First-principles data

With r2SCAN+rVV10 shifted to the HSE06 gap, we obtain for Li₃NaSe₄Ti (P4̄3m) a refractive index at long wavelengths of 2.08, an electronic permittivity of 4.35, a refractive index at 589 nm of 2.21, a Abbe number of 11, an onset of direct absorption at 1 per μm of 3.52 eV and a theoretical onset above band gap of 0.37 eV.

Calculations on HgO₆Se₂Sr (R3̄) with r2SCAN shifted to the HSE06 gap yield a refractive index at long wavelengths of 1.92, an electronic permittivity of 3.68, a refractive index at 589 nm of 1.96, a birefringence at long wavelengths of 0.157, a birefringence at 589 nm of 0.170 and a Abbe number of 28.

Calculations on H₇Na₃Si (C2/m) with r2SCAN shifted to the HSE06 gap yield a refractive index at long wavelengths of 1.75, an electronic permittivity of 3.05, a refractive index at 589 nm of 1.79, a birefringence at long wavelengths of 0.030, a birefringence at 589 nm of 0.033 and a Abbe number of 22.

Calculations on FOSc (Pbca) with r2SCAN shifted to the HSE06 gap yield a refractive index at long wavelengths of 1.83, an electronic permittivity of 3.35, a refractive index at 589 nm of 1.85, a birefringence at long wavelengths of 0.038, a birefringence at 589 nm of 0.041 and a Abbe number of 48.